r2SCAN predicts that Mn2Au3 (C2/m) has a conventional cell volume (10 atoms) of 164.6 Å³ and a volume per atom of 16.46 Å³. r2SCAN+rVV10 predicts that Ag2CuO(SeO3) (P21/m) has a conventional cell volume of 214.6 Å³ and a number of formula units Z of 2. r2SCANh predicts that AlSb3O6 (Cmc21) has a conventional cell volume (40 atoms) of 629.6 Å³. r2SCAN predicts that La4In3 (R-3) has a conventional cell volume (hexagonal axes) of 1320 Å³ and a number of atoms in the cell of 42.